MoNi2Ga (P4/mmm) | DFT (PBEsol) | conventional cell volume 49.02 Å³ | number of formula units Z 1 | volume per atom 12.25 Å³
Sc4InN5 (I4/m) | DFT (PBEsol) | cell volume V 229.5 Å³ | number of formula units Z 2